Calculated properties

Cu<sub>2</sub>Sn<sub>3</sub>SiN<sub>4</sub> [Cm] was studied in r2SCAN+rVV10, where its total spin moment equals 0.00 μB per formula unit.
BaPF [P222<sub>1</sub>] was studied in DFT (r2SCAN), where its total spin moment equals 0.00 μB per formula unit.
Within DFT (r2SCAN), B2 CaCd [Pm-3m] is found to have a total spin moment of 0.00 μB per formula unit.
Within DFT (r2SCAN), PdSO4 [C2/c] is found to have a total spin moment of 0.00 μB per formula unit.
Within r2SCAN+rVV10, La<sub>2</sub>Cu<sub>2</sub>O<sub>5</sub> [C2/c] is found to have a total spin moment of 0.00 μB per formula unit.
Within DFT (r2SCAN), MgSi<sub>2</sub>B<sub>12</sub> [Cmc2<sub>1</sub>] is found to have a total spin moment of 0.00 μB per formula unit.
Within DFT (r2SCAN), CsHfF<sub>5</sub> [C2/m] is found to have a total spin moment of 0.00 μB per formula unit.
Within r2SCAN+rVV10, BaBi<sub>2</sub>S<sub>4</sub> [R-3m] is found to have a total spin moment of 0.00 μB per formula unit.
Within DFT (r2SCAN), Th<sub>2</sub>Pd [I4/mcm] is found to have a total spin moment of 0.00 μB per formula unit.
Cr<sub>2</sub>CoP<sub>3</sub> [Pm] was studied in DFT-PBE, where its total spin moment equals 0.47 μB per formula unit.
Within HSEsol, Mg<sub>8</sub>Cd<sub>15</sub>SnSe<sub>16</sub>S<sub>8</sub> [P1] is found to have a total spin moment of 0.00 μB per formula unit.
SnMo2O6 [P42/mnm] was studied in r2SCAN+U+rVV10, where its total spin moment equals 4.00 μB per formula unit.